Task: estimate the vdW-DF2 result for Ag2GeTe2S (Cmc21, orthorhombic).
Answer: mixing enthalpy with respect to Cmc21 Ag2GeS3 and Cmc21 Ag2GeTe3 24.39 meV per atom